r2SCAN gives Co$_{2}$CaSbN (Cmcm) an orbital-resolved DOS at E$_{F}$ for Ca 3d (eV⁻¹ per Ca atom) of 0.060, an orbital-resolved DOS at E$_{F}$ for Co 3d (eV⁻¹ per Co atom) of 0.38, an orbital-resolved DOS at E$_{F}$ for Sb 5s (eV⁻¹ per Sb atom) of 0.004, an orbital-resolved DOS at E$_{F}$ for Sb 5p (eV⁻¹ per Sb atom) of 0.11 and an orbital-resolved DOS at E$_{F}$ for N 2p (eV⁻¹ per N atom) of 0.16.
r2SCAN predicts that Zr$_{4}$SiC$_{3}$ (P6$_{3}$/mmc) has a net magnetization of 0.00 μB per atom.